At the DFT-HSE06 level, O4 Rb4 Rh1 (#12) shows a unit cell volume of 389.4 Å³, a number of atoms in the cell of 18 and a volume per atom of 21.63 Å³.
According to DFT-r2SCAN, Al2 O5 Si1 (#58) has a unit cell volume of 342.1 Å³ and a number of atoms in the cell of 32.
According to DFT-HSE06, Cd3 Pb1 Se4 (#8) has a unit cell volume (Z = 2) of 477.9 Å³.
At the DFT-r2SCAN level, O3 Pu1 Rb2 (#12) shows a unit cell volume (Z = 4) of 452.9 Å³ and a volume per atom of 18.87 Å³.
According to PET-MAD-S 1.6 (machine-learned potential), MgZnSe2 (P3m1) has a unit cell volume of 98.18 Å³ and a number of formula units Z of 1.
According to DFT-HSE06, Al1 C3 N1 Si3 (#31) has a unit cell volume (16 atoms) of 165.1 Å³ and a volume per atom of 10.32 Å³.
At the r²SCAN+rVV10 level, Ge1 Hg1 Te4 Tl2 (#121) shows a unit cell volume (Z = 2) of 505.0 Å³.
At the PBEsol+D3(BJ) level, tetrachloroplumbane (PbCl₄) (#15) shows a unit cell volume of 537.9 Å³ and a number of atoms in the cell of 20.
At the DFT-PBEsol level, Hg3 Se4 Zn1 (#38) shows a unit cell volume of 434.4 Å³ and a number of formula units Z of 2.
At the DFT-PBEsol level, Al3 Ir2 (#164) shows a unit cell volume (Z = 1) of 77.17 Å³ and a volume per atom of 15.43 Å³.
At the DFT-r2SCAN level, Cu1 Ni1 Sr1 Zn1 (#160) shows a unit cell volume (hexagonal axes) of 238.4 Å³, a number of formula units Z of 3 and a volume per atom of 19.87 Å³.
According to rev-vdW-DF2, ZrS2 (R-3m) has a unit cell volume (hexagonal axes) of 408.6 Å³ and a number of formula units Z of 6.
At the DFT-r2SCAN level, Au5 Pd5 V2 (#2) shows a unit cell volume (12 atoms) of 191.0 Å³ and a volume per atom of 15.92 Å³.
At the DFT-r2SCAN level, Bi2 Ge1 Se2 Te2 (#166) shows a unit cell volume (hexagonal axes) of 603.6 Å³ and a number of atoms in the cell of 21.
According to PBE+U, Cs2CrOF4 (Cmcm) has a unit cell volume of 694.4 Å³, a number of atoms in the cell of 32 and a volume per atom of 21.70 Å³.
At the MACE-MPA-0 (machine-learned potential) level, PdSn4 (Ccce) shows a unit cell volume of 492.5 Å³ and a number of atoms in the cell of 20.
According to r²SCAN+rVV10, Pb27CuSn8Te36 (Pm) has a unit cell volume of 2416 Å³, a number of formula units Z of 1 and a volume per atom of 33.55 Å³.
According to DFT-r2SCAN, La1 Sc1 Zn4 (#191) has a unit cell volume of 120.9 Å³ and a number of atoms in the cell of 6.
At the DFT-HSE06 level, Ba3 Bi2 Ca2 O2 (#115) shows a unit cell volume (9 atoms) of 274.5 Å³.
At the PET-OMAD-S (machine-learned potential) level, Cl1 F1 Pb1 (#216) shows a unit cell volume (Z = 4) of 274.3 Å³ and a volume per atom of 22.86 Å³.
According to DFT-r2SCAN, Mo1 N3 Ti1 (#12) has a unit cell volume (Z = 12) of 610.8 Å³.
At the DFT-PBE level, Ca1 Mg1 O4 Zn2 (#111) shows a unit cell volume (8 atoms) of 108.1 Å³.
At the DFT-r2SCAN level, Mo2 O5 Zr1 (#59) shows a unit cell volume (16 atoms) of 185.3 Å³.
At the DFT-PBE level, Heusler TiCo₂Sn shows a unit cell volume (16 atoms) of 225.6 Å³.